Calculated properties

[r2SCAN] Sc6Rh5 (Immm): energy above hull = 30 meV/atom, cohesive energy = 5.62 eV/atom, states at Fermi level = 0.48 per eV per atom, unenhanced Sommerfeld coefficient = 12.3 mJ/(mol K²), density = 6.64 g/cm³
[r2SCAN] NdRuSi (P4/nmm): energy above hull = 0.0 meV/atom, states at Fermi level = 0.69 per eV per atom, unenhanced Sommerfeld coefficient = 4.89 mJ/(mol K²), density = 7.34 g/cm³
[r2SCAN] BaIrIn3 (Pm-3m): energy above hull = 51 meV/atom, cohesive energy = 3.71 eV/atom, states at Fermi level = 0.34 per eV per atom, unenhanced Sommerfeld coefficient = 3.95 mJ/(mol K²), density = 7.98 g/cm³, formation energy with spin-orbit coupling = -0.442 eV/atom
[r2SCAN] Sc2Rh5AuB2 (P4/mbm): energy above hull = 24 meV/atom, cohesive energy = 5.86 eV/atom, states at Fermi level = 0.46 per eV per atom, unenhanced Sommerfeld coefficient = 10.9 mJ/(mol K²), density = 9.97 g/cm³, formation energy with spin-orbit coupling = -0.754 eV/atom
[r2SCAN+rVV10] RuBr3F (P2/c): energy above hull = 117 meV/atom, cohesive energy = 3.06 eV/atom, states at Fermi level = 0.35 per eV per atom, unenhanced Sommerfeld coefficient = 4.10 mJ/(mol K²), density = 4.07 g/cm³
[r2SCAN] SrCoZnGe2 (I-4m2): energy above hull = 66 meV/atom, cohesive energy = 3.50 eV/atom, states at Fermi level = 0.26 per eV per atom, unenhanced Sommerfeld coefficient = 3.10 mJ/(mol K²), density = 6.26 g/cm³
[r2SCAN] MgAu2 (Cmcm): energy above hull = 4 meV/atom, cohesive energy = 3.33 eV/atom, states at Fermi level = 0.25 per eV per atom, unenhanced Sommerfeld coefficient = 1.77 mJ/(mol K²), density = 13.31 g/cm³, formation energy with spin-orbit coupling = -0.483 eV/atom
[r2SCAN] AgNiSe3 (C2/m): energy above hull = 57 meV/atom, cohesive energy = 3.20 eV/atom, states at Fermi level = 0.13 per eV per atom, unenhanced Sommerfeld coefficient = 1.50 mJ/(mol K²), density = 6.61 g/cm³
[r2SCAN] V2Ru5SiB2 (P4/mbm): energy above hull = 0.0 meV/atom, cohesive energy = 6.32 eV/atom, states at Fermi level = 0.33 per eV per atom, unenhanced Sommerfeld coefficient = 7.8 mJ/(mol K²), density = 9.21 g/cm³
[r2SCAN] Hf4IrAu (P4/mmm): energy above hull = 50 meV/atom, cohesive energy = 6.59 eV/atom, states at Fermi level = 0.50 per eV per atom, unenhanced Sommerfeld coefficient = 7.02 mJ/(mol K²), density = 15.64 g/cm³, formation energy with spin-orbit coupling = -0.596 eV/atom
[r2SCAN] Ti4AsTe5 (C2/m): energy above hull = 71 meV/atom, cohesive energy = 4.12 eV/atom, states at Fermi level = 0.45 per eV per atom, unenhanced Sommerfeld coefficient = 10.6 mJ/(mol K²), density = 6.16 g/cm³, formation energy with spin-orbit coupling = -0.823 eV/atom
[r2SCAN] LiCePu2S4 (P2/m): energy above hull = 42 meV/atom, cohesive energy = 5.08 eV/atom, states at Fermi level = 0.47 per eV per atom, unenhanced Sommerfeld coefficient = 8.88 mJ/(mol K²), density = 6.98 g/cm³, formation energy with spin-orbit coupling = -2.066 eV/atom
[r2SCAN+rVV10] Bi2Cu2InO4S2 (I4/mmm): energy above hull = 34 meV/atom, cohesive energy = 4.13 eV/atom, states at Fermi level = 0.23 per eV per atom, unenhanced Sommerfeld coefficient = 5.9 mJ/(mol K²), density = 7.76 g/cm³, formation energy with spin-orbit coupling = -1.006 eV/atom
[r2SCAN] Y6P3SeS2 (C2/m): energy above hull = 4 meV/atom, cohesive energy = 5.72 eV/atom, states at Fermi level = 0.32 per eV per atom, unenhanced Sommerfeld coefficient = 9.1 mJ/(mol K²), density = 4.72 g/cm³
[r2SCAN] GdNi4RhH7 (F-43m): energy above hull = 0.0 meV/atom, cohesive energy = 3.72 eV/atom, states at Fermi level = 0.26 per eV per atom, unenhanced Sommerfeld coefficient = 8.1 mJ/(mol K²), density = 8.14 g/cm³
[r2SCAN] Ca2FeIr4Ge3 (P-4m2): energy above hull = 12 meV/atom, cohesive energy = 5.53 eV/atom, states at Fermi level = 0.34 per eV per atom, unenhanced Sommerfeld coefficient = 8.0 mJ/(mol K²), density = 10.52 g/cm³, formation energy with spin-orbit coupling = -0.612 eV/atom
[r2SCAN] Sr2Rh5InB2 (P4/mbm): energy above hull = 63 meV/atom, cohesive energy = 5.04 eV/atom, states at Fermi level = 0.36 per eV per atom, unenhanced Sommerfeld coefficient = 8.6 mJ/(mol K²), density = 8.82 g/cm³
[r2SCAN] Sc2TiCo5B2 (P4/mbm): energy above hull = 28 meV/atom, cohesive energy = 5.35 eV/atom, states at Fermi level = 0.22 per eV per atom, unenhanced Sommerfeld coefficient = 5.1 mJ/(mol K²), density = 6.61 g/cm³
[r2SCAN] MnAuZn4 (P6/mmm): energy above hull = 36 meV/atom, cohesive energy = 2.22 eV/atom, states at Fermi level = 0.25 per eV per atom, unenhanced Sommerfeld coefficient = 3.60 mJ/(mol K²), density = 9.71 g/cm³, formation energy with spin-orbit coupling = -0.141 eV/atom
[r2SCAN] ScFeCo2 (R-3m): energy above hull = 41 meV/atom, cohesive energy = 4.76 eV/atom, states at Fermi level = 0.66 per eV per atom, unenhanced Sommerfeld coefficient = 6.24 mJ/(mol K²), density = 6.68 g/cm³
[r2SCAN] Sr3Ag4Ge4 (Immm): energy above hull = 49 meV/atom, cohesive energy = 3.36 eV/atom, states at Fermi level = 0.39 per eV per atom, unenhanced Sommerfeld coefficient = 10.1 mJ/(mol K²), density = 6.23 g/cm³
[r2SCAN] Mg4RhAu2 (R-3m): energy above hull = 5 meV/atom, cohesive energy = 3.28 eV/atom, states at Fermi level = 0.38 per eV per atom, unenhanced Sommerfeld coefficient = 6.23 mJ/(mol K²), density = 7.73 g/cm³, formation energy with spin-orbit coupling = -0.567 eV/atom
[r2SCAN] Ti3VC2 (Imma): energy above hull = 66 meV/atom, cohesive energy = 6.35 eV/atom, states at Fermi level = 0.49 per eV per atom, unenhanced Sommerfeld coefficient = 6.90 mJ/(mol K²), density = 4.81 g/cm³
[r2SCAN] Ba2Ca (R-3m): energy above hull = 15 meV/atom, cohesive energy = 2.04 eV/atom, states at Fermi level = 0.59 per eV per atom, unenhanced Sommerfeld coefficient = 4.17 mJ/(mol K²), density = 2.96 g/cm³
[r2SCAN+rVV10] La5Ge2Bi2 (Cmce): energy above hull = 31 meV/atom, cohesive energy = 4.88 eV/atom, states at Fermi level = 0.73 per eV per atom, unenhanced Sommerfeld coefficient = 15.39 mJ/(mol K²), density = 7.23 g/cm³, formation energy with spin-orbit coupling = -1.060 eV/atom
[r2SCAN] Sr2Bi2Ti2OF2 (I4/mmm): energy above hull = 0.0 meV/atom, cohesive energy = 4.82 eV/atom, states at Fermi level = 0.06 per eV per atom, unenhanced Sommerfeld coefficient = 1.35 mJ/(mol K²), density = 6.72 g/cm³, formation energy with spin-orbit coupling = -2.349 eV/atom
[r2SCAN] ordered Hf0.5Zr0.5Ni2Ga (P-6m2): energy above hull = 0.0 meV/atom, cohesive energy = 5.15 eV/atom, states at Fermi level = 0.60 per eV per atom, unenhanced Sommerfeld coefficient = 5.60 mJ/(mol K²), density = 9.38 g/cm³, formation energy with spin-orbit coupling = -0.610 eV/atom
[r2SCAN] Sc2Pd2Ge3 (Cmcm): energy above hull = 64 meV/atom, cohesive energy = 4.75 eV/atom, states at Fermi level = 0.51 per eV per atom, unenhanced Sommerfeld coefficient = 8.40 mJ/(mol K²), density = 7.04 g/cm³
[r2SCAN] ordered Mn2In0.5Al0.5C (P-6m2): energy above hull = 38 meV/atom, cohesive energy = 4.38 eV/atom, states at Fermi level = 0.40 per eV per atom, unenhanced Sommerfeld coefficient = 3.80 mJ/(mol K²), density = 6.61 g/cm³
[r2SCAN] BaPd2Si2 (C2/c): energy above hull = 0.0 meV/atom, cohesive energy = 4.69 eV/atom, states at Fermi level = 0.34 per eV per atom, unenhanced Sommerfeld coefficient = 4.00 mJ/(mol K²), density = 6.24 g/cm³
[r2SCAN] RhIrO4 (Cmmm): energy above hull = 0.0 meV/atom, cohesive energy = 4.97 eV/atom, states at Fermi level = 0.45 per eV per atom, unenhanced Sommerfeld coefficient = 6.36 mJ/(mol K²), density = 9.46 g/cm³, formation energy with spin-orbit coupling = -1.001 eV/atom
[r2SCAN] ordered Mg0.5Zn2.5Ti2 (P4/mmm): energy above hull = 22 meV/atom, cohesive energy = 3.00 eV/atom, states at Fermi level = 0.38 per eV per atom, unenhanced Sommerfeld coefficient = 4.50 mJ/(mol K²), density = 5.76 g/cm³